| Crystal | Symmetry | Method | Remark | Result |
|---|---|---|---|---|
| Zr6MnAl2 | P-62m | r²SCAN | With all its spins parallel, the crystal lies 25 meV per spin above this order in r2SCAN, which is far more than in the model. So its spins don't follow the model, and none of these values can be relied on | average Mn spin magnetic moment within the atomic sphere 2.83 μ_B |
| Y5Co2Zn | I4/mcm | r²SCAN | With all its spins parallel, the crystal lies 55 meV per spin above this order in r2SCAN, which is far more than in the model. So its spins don't follow the model, and none of these values can be relied on | average Co spin magnetic moment within the atomic sphere 1.27 μ_B |
| Y3Co | Pnma | r²SCAN | With all its spins parallel, the crystal lies 19 meV per spin above this order in r2SCAN, which is far less than in the model. So its spins don't follow the model, and none of these values can be relied on | average Co spin magnetic moment within the atomic sphere 0.99 μ_B |